DFT results

Within r2SCAN, ZnPtIrO6 (space group P-31c) (at 300 K) is found to have a force from third-order IFCs as % of that from second-order IFCs at classical thermal displacements of 14, a Γ_4ph as a percentage of Γ_total for heat-carrying phonons of 9 and a percentage of lattice thermal conductivity from wave-like tunnelling of 5.
cadmium diphosphide (space group I4122) (at 300 K) was studied in r2SCAN, where its force from third-order IFCs as % of that from second-order IFCs at classical thermal displacements equals 16, its Γ_4ph as a percentage of Γ_total for heat-carrying phonons equals 8 and its percentage of lattice thermal conductivity from wave-like tunnelling equals 1.